Simulation summary

intermetallic Nb₃Mo (space group Pm3̄n, no. 223), (211) surface plane / r2SCAN / work function: 4.05 eV
half-Heusler DyPtSb, (311) surface plane, Pt termination above Sb / r2SCAN / work function: 4.53 eV
zirconium cobalt boride (ZrCo₃B₂) (space group R3̄m, no. 166), (011̄2) surface plane, half a plane of Co termination above ZrCoB₂ / r2SCAN / work function: 4.34 eV
zirconium gallium nitride (Zr₃GaN) (space group Cmcm, no. 63), (130) surface plane / r2SCAN / work function: 3.77 eV
Ta3TiC4 (space group I4/mmm), (100) surface, 8.8 Å film / PBEsol / work function: 3.65 eV
titanium copper oxide (Ti₄Cu₂O) (space group Fd3̄m, no. 227), (110) surface plane, Cu termination above 2 Ti / r2SCAN / work function: 3.88 eV
intermetallic PtIn (space group C2/m, no. 12), (110) surface plane / r2SCAN / work function: 4.34 eV
ZrSeTe, neutral Te-site vacancy (V_Te) in a sheet, 36-atom cell / SOGGA / work function: 4.79 eV
intermetallic ScCuAl₄ (space group I4/mmm, no. 139), (114) surface plane / r2SCAN / work function: 4.19 eV
ScBC (space group P63/mmc), (10-13) surface / r2SCAN / work function: 3.42 eV
Heusler Ni₂HfAl, (100) surface plane, HfAl termination above 2 Ni / r2SCAN / work function: 3.96 eV
titanium tin carbide (Ti₃Sn₂C₂) (space group P3̄m1, no. 164), (0001) surface plane / r2SCAN / work function: 5.00 eV
intermetallic Hf₂Hg (space group I4/mmm, no. 139), (001) surface plane, half a plane of Hg termination above Hf / r2SCAN / work function: 4.07 eV
intermetallic CuZn₈ (space group I4/mmm, no. 139), (100) surface plane, 8.0 Å film / PBEsol / work function: 4.29 eV
tungsten aluminum boride (WAlB) (space group Cmcm, no. 63), (100) surface plane, WAlB termination above WAlB / r2SCAN / work function: 4.80 eV
intermetallic MgScZr (space group P4/nmm, no. 129), (100) surface plane, 8.0 Å film / PBEsol / work function: 3.33 eV